V2AlC MAX phase (P63/mmc) (at 9 GPa) was studied in DFT-PBEsol, where its a-axis length equals 2.836 Å, its c-axis length equals 12.84 Å, its mass per unit volume equals 5.232 g cm⁻³, its ⟨d_NN⟩ equals 2.149 Å, its shortest bond length from V to its first coordination sphere equals 1.979 Å and its maximum first-shell bond length around vanadium equals 1.979 Å. In the lab, V2AlC (MAX phase, P63/mmc) at ambient pressure shows a = 2.91, c = 13.1 Å (single crystal). In the lab, V2AlC (P63/mmc) at ambient pressure shows a density of 4.81 g/cm³ (polycrystal). Within DFT (r2SCAN), orthorhombic Zr2Be2SiB (Pmmn, No. 59) is found to have an Allen-Dynes logarithmic average frequency ω_ln calculated with the r2SCAN functional of 32.6 meV and a λ⟨ω²⟩ (r2SCAN) of 522 meV². The (110) surface of Ge3Sn (C2/m) (4.0 Å film, hydrogen-capped) was studied in WC, where its surface EA equals 3.04 eV. Within DFT (r2SCAN), tetragonal NaPrMn2O6 (I4/mmm, No. 139) is found to have a volume per atom of 10.5 Å^3/atom. Within hybrid DFT (HSE06), orthorhombic K2CuSb (Cmcm, No. 63) is found to have a calculated direct band gap of 1.97 eV, a mass per unit volume of 3.30 g cm⁻³ and an energy relative to competing phases of -33 meV atom⁻¹. Ge4AsTe5 (C2/m) was studied in r2SCAN+rVV10, where its E_f equals -0.01 eV atom⁻¹. Within r2SCAN+D3(BJ)-ATM, a neutral native Y interstitial (Y_i) in tetragonal BiYO2Te (I4mm, No. 107) (25-atom host supercell) is found to have a calculated largest spacing between adjacent energy levels near the Fermi level of 1.648 eV and a calculated ε(lowest unoccupied) − ε(highest occupied) of 0.000 eV. Within PET-OMAD-S (machine-learned potential), α-Sc (at a pressure of 6 GPa) is found to have an elastic tensor component C44 of 29.99 GPa, a ν (Hill average) of 0.297, an isotropic aggregate V_P of 5.515 km/s, a transverse sound velocity v_t of the polycrystalline aggregate of 2.961 km/s and a Debye temperature (elastic) of 355.6 K. As measured, Sc (P63/mmc) at ambient pressure has a longitudinal speed of sound of 5.57 km/s, a transverse speed of sound of 3.07 km/s and a Debye temperature of 359 K (low temperature). As measured, Sc (hcp, P63/mmc) at ambient pressure has a C44 of 27.7 GPa (single crystal, 298 K). As measured, Sc (hcp, α, P63/mmc) at ambient pressure has a Poisson's ratio of 0.279 (298 K). rhombohedral AcZn3N3 (R-3c, No. 167) was studied in hybrid DFT (HSE06), where its E_f equals -0.23 eV atom⁻¹. Within DFT (r2SCAN), tetragonal Rb3PdF5 (P4/mbm, No. 127) is found to have a volume per atom of 19.6 Å^3/atom. Within HSE06@PBE, tetragonal HfSnS4 (I-4, No. 82) is found to have a calculated smallest valence-to-conduction band gap at the same k-point of 2.754 eV. Li2CuSb (F-43m) was studied in DFT-PBEsol, where its average electron effective mass equals 0.47 m_e. Within r2SCAN+rVV10, tetragonal GaAlF4 (P4/mmm, No. 123) is found to have a magnetic moment per atom of 0.00 μB/atom. Within hybrid DFT (HSE06), trigonal Cs2PbF6 (P-3m1, No. 164) is found to have a magnetic moment per atom of 0.00 μB/atom. rhombohedral Li2ZnF4 (R-3, No. 148) was studied in DFT (r2SCAN), where its E_f equals -2.86 eV atom⁻¹. β-PdCu was studied in PET-OMAD-S (machine-learned potential) (remark: without LO-TO splitting), where its top zone-centre optical mode equals 220 1/cm.